Computed values

At the r2SCAN+rVV10 level, Hg3UBr6 in Pnnm shows an energy above the hull (EAH) of 68 meV/atom, an energy of cohesion of 2.65 eV/atom, an electronic density of states at the Fermi level N(E_F) of 0.10 per eV per atom, a bare linear specific-heat coefficient γ_b of 2.4 mJ/(mol K²), a volumetric mass density of 6.21 g/cm3 and a formation enthalpy with spin-orbit coupling of -0.939 eV/atom.
At the r2SCAN+U level, MnCr2TeO8 in Cmmm, no. 65 shows a C_V,m at 50 K of 12 J/(mol K), a C_V,m at 100 K of 60 J/(mol K), a C_V,m at 200 K of 152 J/(mol K), a C_V,m at 298 K of 209 J/(mol K), a C_V,m at 600 K of 270 J/(mol K) and a C_V,m at 1000 K of 288 J/(mol K).
At the PBEsol+DMFT level, Mo2RhIr in Pmmm shows a Sommerfeld constant of 5.208 mJ/(mol K²).
At the PBEsol+DMFT level, Ru2ZnAl3 in Cmmm, no. 65 shows a Sommerfeld constant of 5.688 mJ/(mol K²).
At the DFT (r2SCAN) level, Eu2Zn2P3 in C2/m, no. 12 shows an energy above the hull (EAH) of 0.0 meV/atom, an energy of cohesion of 3.50 eV/atom, an electronic density of states at the Fermi level N(E_F) of 0.13 per eV per atom, a bare linear specific-heat coefficient γ_b of 2.17 mJ/(mol K²) and a volumetric mass density of 6.04 g/cm3.
According to DFT (r2SCAN), Zr3Ir2PtZn3 in P-62m, no. 189 has an energy above the hull (EAH) of 48 meV/atom, an energy of cohesion of 5.40 eV/atom, an electronic density of states at the Fermi level N(E_F) of 0.68 per eV per atom, a bare linear specific-heat coefficient γ_b of 14.49 mJ/(mol K²), a volumetric mass density of 11.32 g/cm3 and a formation enthalpy with spin-orbit coupling of -0.792 eV/atom.
According to DFT (r2SCAN), Ni4Sb in I4/m has an energy above the hull (EAH) of 52 meV/atom, an energy of cohesion of 4.28 eV/atom, an electronic density of states at the Fermi level N(E_F) of 0.79 per eV per atom, a bare linear specific-heat coefficient γ_b of 9.30 mJ/(mol K²), a volumetric mass density of 9.78 g/cm3 and a formation enthalpy with spin-orbit coupling of -0.047 eV/atom.
According to DFT (r2SCAN), Ca9O2F14 in P-3, no. 147 has a C_V,m at 50 K of 72 J/(mol K), a C_V,m at 100 K of 252 J/(mol K), a C_V,m at 200 K of 462 J/(mol K), a C_V,m at 298 K of 540 J/(mol K), a C_V,m at 600 K of 600 J/(mol K) and a C_V,m at 1000 K of 615 J/(mol K).
According to DFT (r2SCAN), Ga2SnO4 in Ama2, no. 40 has a S_vib at 50 K of 17.5 J/(mol K), a S_vib at 100 K of 50.4 J/(mol K), a S_vib at 200 K of 111.3 J/(mol K), a S_vib at 298 K of 160.3 J/(mol K), a S_vib at 600 K of 265.3 J/(mol K) and a S_vib at 1000 K of 350.0 J/(mol K).
According to DFT (r2SCAN), BaZr2As2O in P4/mmm has an energy above the hull (EAH) of 100 meV/atom, an energy of cohesion of 5.52 eV/atom, an electronic density of states at the Fermi level N(E_F) of 0.41 per eV per atom, a bare linear specific-heat coefficient γ_b of 5.76 mJ/(mol K²) and a volumetric mass density of 5.81 g/cm3.
According to DFT (r2SCAN), ScMgPdIn in F-43m, no. 216 has an energy above the hull (EAH) of 77 meV/atom, an energy of cohesion of 3.64 eV/atom, an electronic density of states at the Fermi level N(E_F) of 0.54 per eV per atom, a bare linear specific-heat coefficient γ_b of 5.08 mJ/(mol K²) and a volumetric mass density of 6.30 g/cm3.
According to DFT (r2SCAN), nabimusaite (KCa12Si4O18(SO4)2F) has a S_vib at 50 K of 46 J/(mol K), a S_vib at 100 K of 202 J/(mol K), a S_vib at 200 K of 557 J/(mol K), a S_vib at 298 K of 856 J/(mol K), a S_vib at 600 K of 1513 J/(mol K) and a S_vib at 1000 K of 2056 J/(mol K).